Calculated properties

## Li$_5$ReN$_4$ in Pmmn
r2SCAN results
cell volume (20 atoms): 214.8 Å³

## chalcopyrite CuGaS2 in I-42d
B3LYP results
conventional cell volume (Z = 4): 317.6 Å³

## In$_3$Ga$_3$Sb$_5$As in Cm
LDA results
volume of the unit cell: 713.1 Å³
number of formula units Z: 2
volume per atom: 29.71 Å³

## ZrNb$_2$Fe$_3$C in I4$_1$/amd
r2SCAN results
cell volume V: 792.4 Å³
number of formula units Z: 8

## Sc$_3$CoAu$_2$ in P4/mmm
r2SCAN results
cell volume: 108.8 Å³
number of formula units Z: 1
volume per atom: 18.13 Å³

## Pb$_2$TeSe in P4/mmm
LDA results
cell volume V: 118.4 Å³
number of formula units Z: 1
volume per atom: 29.59 Å³

## L12 CrCo$_3$ in Pm$\bar{3}$m
PBE results
cell volume V: 43.48 Å³
number of atoms in the cell: 4

## Hg5S3Se2 in R3m
PBE results
unit-cell volume (hexagonal axes): 855.3 Å³
number of formula units Z: 3
volume per atom: 28.51 Å³

## Bi5SbTe4S5 in Cm
MACE-MPA-0+D3(BJ) (machine-learned potential) results
volume of the conventional unit cell (Z = 2): 879.3 Å³
volume per atom: 29.31 Å³

## ZrTi$_2$N$_3$ in I4/mmm
PBEsol results
unit cell volume (Z = 2): 123.4 Å³

## MgAgAuSn in F$\bar{4}$3m
PBEsol results
unit cell volume: 303.5 Å³
number of atoms in the cell: 16

## CoFeO$_2$(OH)$_2$ in Pm
r2SCAN+U results
volume of the unit cell (8 atoms): 61.52 Å³
volume per atom: 7.690 Å³